Compound; Symmetry; System; Functional; Remark; Result
GeNiZr; Pnma, No. 62; conduction electrons; HSE06 + SOC; -; "peak thermoelectric power factor per relaxation time at 300 K 11 ×10¹⁰ W/(m K² s); peak thermoelectric power factor per relaxation time at 600 K 26 ×10¹⁰ W/(m K² s); peak thermoelectric power factor per relaxation time at 900 K 36 ×10¹⁰ W/(m K² s)"
As4Be2SiSn; I-4, No. 82; conduction electrons; r2SCAN + SOC; The undoped crystal's own electrons and holes change the coefficient by 10 μV/K or more up to 10¹⁸ per cm³ at 900 K, and the second set's often at heavier doping and lower temperature too. Those values hang on the gap, and on giving electrons and holes the same relaxation time. r2SCAN usually makes a gap too narrow. HSE06 gives these bands a gap of 1.20 eV; "peak thermoelectric power factor per relaxation time at 300 K 7.3 ×10¹⁰ W/(m K² s); peak thermoelectric power factor per relaxation time at 600 K 30 ×10¹⁰ W/(m K² s); peak thermoelectric power factor per relaxation time at 900 K 61 ×10¹⁰ W/(m K² s)"
ordered Sb2Se1.5S1.5; Pmc2_1, No. 26; conduction electrons; HSE06 + SOC; -; "peak thermoelectric power factor per relaxation time at 300 K 11 ×10¹⁰ W/(m K² s); peak thermoelectric power factor per relaxation time at 600 K 21 ×10¹⁰ W/(m K² s); peak thermoelectric power factor per relaxation time at 900 K 27 ×10¹⁰ W/(m K² s)"
Bi4V2O11; Cm; holes; HSE06 + SOC; -; "peak thermoelectric power factor per relaxation time at 300 K 5.9 ×10¹⁰ W/(m K² s); peak thermoelectric power factor per relaxation time at 600 K 12 ×10¹⁰ W/(m K² s); peak thermoelectric power factor per relaxation time at 900 K 14 ×10¹⁰ W/(m K² s)"
Ag3O8P2Sc; C2/m, No. 12; p-type conduction; HSE06 + SOC; The holes are so heavy that they may hop rather than move in bands, which the calculation assumes; "peak thermoelectric power factor per relaxation time at 300 K 14 ×10¹⁰ W/(m K² s); peak thermoelectric power factor per relaxation time at 600 K 13 ×10¹⁰ W/(m K² s); peak thermoelectric power factor per relaxation time at 900 K 10 ×10¹⁰ W/(m K² s)"
HfTi2Ni2Pd2As4; Pm; electrons; HSE06 + SOC; -; "peak thermoelectric power factor per relaxation time at 300 K 3.6 ×10¹⁰ W/(m K² s); peak thermoelectric power factor per relaxation time at 600 K 8.5 ×10¹⁰ W/(m K² s); peak thermoelectric power factor per relaxation time at 900 K 7.9 ×10¹⁰ W/(m K² s)"
Cu2ZnSiTe2Se2; Fmm2; holes; HSE06 + SOC; -; "peak thermoelectric power factor per relaxation time at 300 K 14 ×10¹⁰ W/(m K² s); peak thermoelectric power factor per relaxation time at 600 K 37 ×10¹⁰ W/(m K² s); peak thermoelectric power factor per relaxation time at 900 K 60 ×10¹⁰ W/(m K² s)"
RbGaCl4; Pnma; holes; r2SCAN + SOC; The holes are so heavy that they may hop rather than move in bands, which the calculation assumes; "peak thermoelectric power factor per relaxation time at 300 K 8.5 ×10¹⁰ W/(m K² s); peak thermoelectric power factor per relaxation time at 600 K 10 ×10¹⁰ W/(m K² s); peak thermoelectric power factor per relaxation time at 900 K 10 ×10¹⁰ W/(m K² s)"
scandium orthoniobate; C2/m, No. 12; conduction electrons; r2SCAN + SOC; -; "peak thermoelectric power factor per relaxation time at 300 K 5.0 ×10¹⁰ W/(m K² s); peak thermoelectric power factor per relaxation time at 600 K 14 ×10¹⁰ W/(m K² s); peak thermoelectric power factor per relaxation time at 900 K 22 ×10¹⁰ W/(m K² s)"
barium magnesium tetrafluoride; Cmc2_1, No. 36; p-type conduction; r2SCAN + SOC; The holes are so heavy that they may hop rather than move in bands, which the calculation assumes; "peak thermoelectric power factor per relaxation time at 300 K 14 ×10¹⁰ W/(m K² s); peak thermoelectric power factor per relaxation time at 600 K 15 ×10¹⁰ W/(m K² s); peak thermoelectric power factor per relaxation time at 900 K 15 ×10¹⁰ W/(m K² s)"
half-Heusler yttrium palladium bismuthide; -; conduction electrons; HSE06 + SOC; -; "peak thermoelectric power factor per relaxation time at 300 K 23 ×10¹⁰ W/(m K² s); peak thermoelectric power factor per relaxation time at 600 K 56 ×10¹⁰ W/(m K² s); peak thermoelectric power factor per relaxation time at 900 K 93 ×10¹⁰ W/(m K² s)"
SrYAgSeS2; Cmcm; electrons; HSE06 + SOC; -; "peak thermoelectric power factor per relaxation time at 300 K 4.6 ×10¹⁰ W/(m K² s); peak thermoelectric power factor per relaxation time at 600 K 13 ×10¹⁰ W/(m K² s); peak thermoelectric power factor per relaxation time at 900 K 25 ×10¹⁰ W/(m K² s)"
S2Sc2Se; Immm, No. 71; conduction electrons; r2SCAN + SOC; -; (S²σ/τ)_max at T = 300 K subject to abs(S) ≥ 100 μV/K 16 ×10¹⁰ W/(m K² s)
ClLaNb2O7Rb2; P4/mmm, No. 123; p-type conduction; r2SCAN + SOC; -; "peak thermoelectric power factor per relaxation time at 300 K 27 ×10¹⁰ W/(m K² s); peak thermoelectric power factor per relaxation time at 600 K 42 ×10¹⁰ W/(m K² s); peak thermoelectric power factor per relaxation time at 900 K 49 ×10¹⁰ W/(m K² s)"
AgNbO6Te; P-31c, No. 163; conduction electrons; r2SCAN + SOC; The undoped crystal's own electrons and holes change the coefficient by 10 μV/K or more up to 10¹⁹ per cm³ at 900 K, and the second set's often at heavier doping and lower temperature too. Those values hang on the gap, and on giving electrons and holes the same relaxation time. r2SCAN usually makes a gap too narrow. HSE06 gives these bands a gap of 1.99 eV; "peak thermoelectric power factor per relaxation time at 300 K 8.2 ×10¹⁰ W/(m K² s); peak thermoelectric power factor per relaxation time at 600 K 19 ×10¹⁰ W/(m K² s); peak thermoelectric power factor per relaxation time at 900 K 27 ×10¹⁰ W/(m K² s)"
AgBSe2; P-1, No. 2; p-type conduction; HSE06 + SOC; -; "peak thermoelectric power factor per relaxation time at 300 K 8.0 ×10¹⁰ W/(m K² s); peak thermoelectric power factor per relaxation time at 600 K 22 ×10¹⁰ W/(m K² s); peak thermoelectric power factor per relaxation time at 900 K 35 ×10¹⁰ W/(m K² s)"